Simulation summary

Q: What does r2SCAN+rVV10 give for Al2BiSb (space group I-42d)?
A: The hull distance is 14 meV per atom, the cohesive energy per atom is 3.31 eV atom⁻¹, the mass density is 5.24 g cm⁻³ and the formation energy E_f calculated with spin–orbit coupling (SOC) is -0.083 eV atom⁻¹.

Task: estimate the r2SCAN+rVV10 result for Tl3PrNd2Se6 (space group C2/m).
Answer: electron DOS effective mass 2.4 mₑ, effective DOS Nc (T = 300 K) 9.1e+19 cm^-3, energy distance from the lowest conduction band to the next 0.28 eV, effective hole mass 0.29 mₑ, effective hole mass for density of states calculations 0.29 mₑ and effective density of states for holes at T = 300 K 3.9e+18 cm^-3

Q: What does r2SCAN+rVV10 give for C22H24O6S2 (space group P-1)?
A: The shear modulus μ is 5.5 GPa, the elastic modulus is 14.5 GPa, the Poisson coefficient is 0.33, the mass density is 1.54 g cm⁻³, the bulk modulus is 13.8 GPa and the A^U is 1.4.

Task: estimate the r2SCAN+rVV10 with HSE06 band edges result for CuAl(001)/cubic CuI(110) (remark: this method failed a lab check: a barrier's change between two metals on one substrate).
Answer: Schottky barrier Φn 1.97 eV and Schottky barrier Φp 0.588 eV